The point defect V_O in P2O5 (Fdd2) (site 16b, x/a = 0.08, y/b = 0.31, z/c = 0.02) was studied in r2SCAN with HSE06 band edges (remark: further charges may be stable), where its E_ZPL (electron capture, initial charge +2) equals 5.20 eV, its E_rel (e⁻ capture at q = +2) equals 3.07 eV, its average phonon energy for electron capture in charge state +2 equals 44 meV, its lower-bound Huang-Rhys factor for capture of an electron by the defect with charge +2 equals 69.4, its classical electron capture barrier ΔE_b (initial charge +2) equals 0.37 eV and its emission peak energy for radiative electron capture in charge state +2 equals 2.12 eV.

The point defect Br_Se in olivine-type Ca2SiSe4 (crystallographic site 4c, frac. coords. [0.41, 0.25, 0.25]) was studied in r2SCAN+rVV10 with HSE06 band edges, where its zero-phonon line (ZPL) for hole capture at q = 0 equals 2.26 eV, its relaxation energy for hole capture in charge state 0 equals 0.85 eV, its mean phonon energy E_ph for capture of a hole by the 0 charge state equals 21 meV, its lower bound on the Huang–Rhys factor S for hole capture in charge state 0 equals 41.5, its classical hole capture barrier (q = 0) equals 0.58 eV and its luminescence peak if a centre of charge 0 captures a hole radiatively equals 1.41 eV.

Within r2SCAN with HSE06 band edges, the point defect V_P in YPS (Pnma) is found to have a zero-phonon line (ZPL) for hole capture at q = -1 of 0.45 eV, a relaxation energy for hole capture in charge state -1 of 0.21 eV, a mean phonon energy E_ph for capture of a hole by the -1 charge state of 21 meV, a lower bound on the Huang–Rhys factor S for hole capture in charge state -1 of 10.2 and a classical hole capture barrier (q = -1) of 0.07 eV.

Interstitial Fe in wurtzite AlN (P63mc) was studied in HSE06, where its zero-phonon line (ZPL) for hole capture at q = 0 equals 4.08 eV, its relaxation energy for hole capture in charge state 0 equals 0.90 eV, its mean phonon energy E_ph for capture of a hole by the 0 charge state equals 73 meV, its lower bound on the Huang–Rhys factor S for hole capture in charge state 0 equals 12.4, its classical hole capture barrier (q = 0) equals 2.80 eV and its luminescence peak if a centre of charge 0 captures a hole radiatively equals 3.18 eV.

The point defect N_Mo in Mg3MoN4 (Pmn2_1) was studied in r2SCAN with HSE06 band edges, where its zero-phonon line (ZPL) for hole capture at q = -1 equals 2.54 eV, its relaxation energy for hole capture in charge state -1 equals 0.73 eV, its mean phonon energy E_ph for capture of a hole by the -1 charge state equals 61 meV, its lower bound on the Huang–Rhys factor S for hole capture in charge state -1 equals 11.9, its classical hole capture barrier (q = -1) equals 1.13 eV and its luminescence peak if a centre of charge -1 captures a hole radiatively equals 1.81 eV.

Within r2SCAN+rVV10 with HSE06 band edges, the point defect In_Rb in Cs2RbInP2 (Ibam) is found to have an E_ZPL (electron capture, initial charge +1) of 1.11 eV, an E_rel (e⁻ capture at q = +1) of 0.33 eV, an average phonon energy for electron capture in charge state +1 of 22 meV, a lower-bound Huang-Rhys factor for capture of an electron by the defect with charge +1 of 15.3, a classical electron capture barrier ΔE_b (initial charge +1) of 0.45 eV and an emission peak energy for radiative electron capture in charge state +1 of 0.78 eV.

Be on B's site in Tm3B5O12 (Pmna) (site 8i at 0.2 0.47 0.15) was studied in r2SCAN with HSE06 band edges (remark: further charges may be stable), where its E_ZPL (electron capture, initial charge 0) equals 5.67 eV, its E_rel (e⁻ capture at q = 0) equals 1.30 eV, its average phonon energy for electron capture in charge state 0 equals 84 meV, its lower-bound Huang-Rhys factor for capture of an electron by the defect with charge 0 equals 15.5, its classical electron capture barrier ΔE_b (initial charge 0) equals 3.68 eV and its emission peak energy for radiative electron capture in charge state 0 equals 4.37 eV.

Within r2SCAN+rVV10 with HSE06 band edges, the point defect H_i in rock salt PbTe (Fm-3m) is found to have an E_ZPL (electron capture, initial charge 0) of 0.80 eV and a classical electron capture barrier ΔE_b (initial charge 0) of 0.00 eV.

Within HSE06, the point defect La_Sn in rutile SnO2 (remark: further charges may be stable) is found to have an E_ZPL (electron capture, initial charge 0) of 2.22 eV, an E_rel (e⁻ capture at q = 0) of 1.30 eV, an average phonon energy for electron capture in charge state 0 of 56 meV, a lower-bound Huang-Rhys factor for capture of an electron by the defect with charge 0 of 23.1, a classical electron capture barrier ΔE_b (initial charge 0) of 0.17 eV and an emission peak energy for radiative electron capture in charge state 0 of 0.93 eV.

Within r2SCAN+rVV10 with HSE06 band edges, the point defect Mo_Se in 3R-MoSe2 (Wyckoff position 3a (0, 0, 0.42)) is found to have an E_ZPL (electron capture, initial charge 0) of 0.73 eV, an E_rel (e⁻ capture at q = 0) of 0.11 eV, an average phonon energy for electron capture in charge state 0 of 21 meV, a lower-bound Huang-Rhys factor for capture of an electron by the defect with charge 0 of 5.0, a classical electron capture barrier ΔE_b (initial charge 0) of 0.91 eV and an emission peak energy for radiative electron capture in charge state 0 of 0.62 eV.

Within r2SCAN with HSE06 band edges, the point defect V_Zr in ordered Hf0.75Zr0.25O2 (P-1) (remark: further charges may be stable) is found to have an E_ZPL (electron capture, initial charge -3) of 3.44 eV, an E_rel (e⁻ capture at q = -3) of 1.46 eV, an average phonon energy for electron capture in charge state -3 of 56 meV, a lower-bound Huang-Rhys factor for capture of an electron by the defect with charge -3 of 26.2, a classical electron capture barrier ΔE_b (initial charge -3) of 0.67 eV and an emission peak energy for radiative electron capture in charge state -3 of 1.98 eV.

Within r2SCAN with HSE06 band edges, the point defect S_i in Tb2S3 (Pnma) (remark: further charges may be stable) is found to have an E_ZPL (electron capture, initial charge +1) of 0.71 eV, an E_rel (e⁻ capture at q = +1) of 0.68 eV, an average phonon energy for electron capture in charge state +1 of 23 meV, a lower-bound Huang-Rhys factor for capture of an electron by the defect with charge +1 of 29.2 and a classical electron capture barrier ΔE_b (initial charge +1) of 0.00 eV.

Within r2SCAN+rVV10 with HSE06 band edges, Er vacancy in Er2MgSe4 (Fd-3m) (remark: further charges may be stable) is found to have an E_ZPL (electron capture, initial charge -2) of 0.80 eV, an E_rel (e⁻ capture at q = -2) of 0.49 eV, an average phonon energy for electron capture in charge state -2 of 21 meV, a lower-bound Huang-Rhys factor for capture of an electron by the defect with charge -2 of 23.4 and a classical electron capture barrier ΔE_b (initial charge -2) of 0.05 eV.

The point defect Mg_i in corundum-type Mg4Nb2O9 was studied in r2SCAN with HSE06 band edges (remark: further charges may be stable), where its zero-phonon line (ZPL) for hole capture at q = +1 equals 4.21 eV, its relaxation energy for hole capture in charge state +1 equals 0.40 eV, its mean phonon energy E_ph for capture of a hole by the +1 charge state equals 76 meV, its lower bound on the Huang–Rhys factor S for hole capture in charge state +1 equals 5.3, its classical hole capture barrier (q = +1) equals 9.07 eV and its luminescence peak if a centre of charge +1 captures a hole radiatively equals 3.81 eV.

Te vacancy in BaAgScTe2Se (Cmcm) was studied in r2SCAN+rVV10 with HSE06 band edges (remark: further charges may be stable; By its imaginary polar vibration the perfect crystal would distort at 0 K, and these numbers are for the undistorted form), where its E_ZPL (electron capture, initial charge +1) equals 0.70 eV, its E_rel (e⁻ capture at q = +1) equals 0.47 eV, its average phonon energy for electron capture in charge state +1 equals 13 meV, its lower-bound Huang-Rhys factor for capture of an electron by the defect with charge +1 equals 35.1 and its classical electron capture barrier ΔE_b (initial charge +1) equals 0.03 eV.

Within r2SCAN with HSE06 band edges, K vacancy in K2Zr(BO3)2 (R-3m) (remark: further charges may be stable) is found to have an E_ZPL (electron capture, initial charge 0) of 4.41 eV, an E_rel (e⁻ capture at q = 0) of 1.09 eV, an average phonon energy for electron capture in charge state 0 of 81 meV, a lower-bound Huang-Rhys factor for capture of an electron by the defect with charge 0 of 13.4, a classical electron capture barrier ΔE_b (initial charge 0) of 2.53 eV and an emission peak energy for radiative electron capture in charge state 0 of 3.32 eV.

Within r2SCAN+rVV10 with HSE06 band edges, the point defect Ni_Al in ordered AlSb0.5As0.5 (I-42d) is found to have an E_ZPL (electron capture, initial charge 0) of 1.19 eV, an E_rel (e⁻ capture at q = 0) of 0.14 eV, an average phonon energy for electron capture in charge state 0 of 28 meV, a lower-bound Huang-Rhys factor for capture of an electron by the defect with charge 0 of 5.2, a classical electron capture barrier ΔE_b (initial charge 0) of 1.91 eV and an emission peak energy for radiative electron capture in charge state 0 of 1.04 eV.

The point defect Ga_i in ordered In0.25Ga0.75N (P3m1) was studied in r2SCAN with HSE06 band edges (remark: further charges may be stable), where its zero-phonon line (ZPL) for hole capture at q = +1 equals 1.41 eV and its relaxation energy for hole capture in charge state +1 equals 0.96 eV.

Within r2SCAN with HSE06 band edges, the point defect H_i in AgZnPS4 (Pna2_1) (remark: further charges may be stable) is found to have an E_ZPL (electron capture, initial charge 0) of 1.85 eV and an E_rel (e⁻ capture at q = 0) of 1.49 eV.

Within r2SCAN+rVV10 with HSE06 band edges, the point defect Ge_P in orthorhombic SiP (Cmc2_1) (Wyckoff position 4a (0, 0.0, 0.64)) is found to have an E_ZPL (electron capture, initial charge 0) of 1.33 eV, an E_rel (e⁻ capture at q = 0) of 0.28 eV, an average phonon energy for electron capture in charge state 0 of 30 meV, a lower-bound Huang-Rhys factor for capture of an electron by the defect with charge 0 of 9.6, a classical electron capture barrier ΔE_b (initial charge 0) of 0.97 eV and an emission peak energy for radiative electron capture in charge state 0 of 1.05 eV.

Within r2SCAN+rVV10 with HSE06 band edges, the point defect V_In in SrIn2Se4 (Fddd) (32h position, fractional coordinates 0.09, 0.0, 0.95) (remark: further charges may be stable) is found to have an E_ZPL (electron capture, initial charge +1) of 1.29 eV and an E_rel (e⁻ capture at q = +1) of 1.01 eV.

The point defect P_i in ordered Ga0.5Al0.5P (R3m) was studied in r2SCAN with HSE06 band edges, where its E_ZPL (electron capture, initial charge 0) equals 1.14 eV, its E_rel (e⁻ capture at q = 0) equals 0.20 eV, its average phonon energy for electron capture in charge state 0 equals 41 meV, its lower-bound Huang-Rhys factor for capture of an electron by the defect with charge 0 equals 4.9, its classical electron capture barrier ΔE_b (initial charge 0) equals 1.09 eV and its emission peak energy for radiative electron capture in charge state 0 equals 0.94 eV.

The point defect N_O in X2-Y2SiO5 (C2/c) (8f site, fractional coordinates 0.09, 0.5, 0.14) was studied in HSE06, where its E_ZPL (electron capture, initial charge 0) equals 3.88 eV, its E_rel (e⁻ capture at q = 0) equals 1.29 eV, its average phonon energy for electron capture in charge state 0 equals 69 meV, its lower-bound Huang-Rhys factor for capture of an electron by the defect with charge 0 equals 18.7, its classical electron capture barrier ΔE_b (initial charge 0) equals 1.30 eV and its emission peak energy for radiative electron capture in charge state 0 equals 2.59 eV.

The point defect Pm_Na in KNaLaNbO5 (P4/nmm) was studied in r2SCAN with HSE06 band edges, where its zero-phonon line (ZPL) for hole capture at q = +1 equals 4.15 eV, its mean phonon energy E_ph for capture of a hole by the +1 charge state equals 59 meV and its luminescence peak if a centre of charge +1 captures a hole radiatively equals 3.16 eV.

Within r2SCAN with HSE06 band edges, the point defect V_Ca in orthorhombic CaSnO3 (remark: further charges may be stable) is found to have an E_ZPL (electron capture, initial charge -1) of 2.45 eV, an E_rel (e⁻ capture at q = -1) of 1.05 eV, an average phonon energy for electron capture in charge state -1 of 51 meV, a lower-bound Huang-Rhys factor for capture of an electron by the defect with charge -1 of 20.7, a classical electron capture barrier ΔE_b (initial charge -1) of 0.46 eV and an emission peak energy for radiative electron capture in charge state -1 of 1.40 eV.

The point defect O_N in PbC12N4H10Br2 (P-1) (crystallographic site 2i, (x, y, z) = (0.49, 0.56, 0.47)) was studied in r2SCAN+rVV10 with HSE06 band edges (remark: further charges may be stable), where its E_ZPL (electron capture, initial charge +1) equals 1.69 eV and its classical electron capture barrier ΔE_b (initial charge +1) equals 0.03 eV.

Mg on Al's site in BaAl4O7 (Pmn21) (site 4b at 0.25 0.18 0.47) was studied in r2SCAN with HSE06 band edges, where its E_ZPL (electron capture, initial charge 0) equals 4.77 eV, its E_rel (e⁻ capture at q = 0) equals 1.24 eV, its average phonon energy for electron capture in charge state 0 equals 60 meV, its classical electron capture barrier ΔE_b (initial charge 0) equals 2.51 eV, its emission peak energy for radiative electron capture in charge state 0 equals 3.53 eV and its full width at half maximum of the emission band at 300 K for electron capture at charge 0 equals 0.71 eV.

Sn on W's site in 2H-WSe2 (P63/mmc) was studied in r2SCAN+rVV10 with HSE06 band edges, where its E_ZPL (electron capture, initial charge 0) equals 0.95 eV, its E_rel (e⁻ capture at q = 0) equals 0.06 eV, its emission peak energy for radiative electron capture in charge state 0 equals 0.89 eV and its full width at half maximum of the emission band at 300 K for electron capture at charge 0 equals 0.13 eV.

The point defect Sn_Bi in Bi6MgO8(SO4)2 (C2) (crystallographic site 4c, frac. coords. [0.15, 0.51, 0.65]) was studied in r2SCAN with HSE06 band edges, where its E_ZPL (electron capture, initial charge 0) equals 2.30 eV, its E_rel (e⁻ capture at q = 0) equals 1.20 eV, its average phonon energy for electron capture in charge state 0 equals 52 meV, its lower-bound Huang-Rhys factor for capture of an electron by the defect with charge 0 equals 23.3, its classical electron capture barrier ΔE_b (initial charge 0) equals 0.25 eV and its emission peak energy for radiative electron capture in charge state 0 equals 1.10 eV.

The point defect Mg_Cu in Cu2WO4 (P-1) (crystallographic site 2i, (x, y, z) = (0.22, 0.7, 0.4)) was studied in r2SCAN with HSE06 band edges (remark: further charges may be stable), where its zero-phonon line (ZPL) for hole capture at q = 0 equals 1.68 eV, its relaxation energy for hole capture in charge state 0 equals 0.32 eV, its mean phonon energy E_ph for capture of a hole by the 0 charge state equals 70 meV, its lower bound on the Huang–Rhys factor S for hole capture in charge state 0 equals 4.5, its classical hole capture barrier (q = 0) equals 1.46 eV and its luminescence peak if a centre of charge 0 captures a hole radiatively equals 1.36 eV.

The point defect Lu_i in perovskite LaLuO3 was studied in r2SCAN with HSE06 band edges, where its zero-phonon line (ZPL) for hole capture at q = +2 equals 4.48 eV, its relaxation energy for hole capture in charge state +2 equals 0.99 eV, its mean phonon energy E_ph for capture of a hole by the +2 charge state equals 47 meV, its classical hole capture barrier (q = +2) equals 3.09 eV, its luminescence peak if a centre of charge +2 captures a hole radiatively equals 3.49 eV and its emission linewidth at 300 K for hole capture by the +2 charge state equals 0.60 eV.

Within r2SCAN+rVV10 with HSE06 band edges, the point defect V_O in SeO2 (P4_2/mbc) (8h position, fractional coordinates 0.06, 0.83, 0) (remark: further charges may be stable; The perfect crystal gains by a distortion that a defect or a carrier set off in another calculation, so it is probably unstable at 0 K, and these numbers are for the undistorted form) is found to have an E_ZPL (electron capture, initial charge +1) of 3.41 eV, an E_rel (e⁻ capture at q = +1) of 0.91 eV, an average phonon energy for electron capture in charge state +1 of 52 meV, a lower-bound Huang-Rhys factor for capture of an electron by the defect with charge +1 of 17.5, a classical electron capture barrier ΔE_b (initial charge +1) of 1.71 eV and an emission peak energy for radiative electron capture in charge state +1 of 2.50 eV.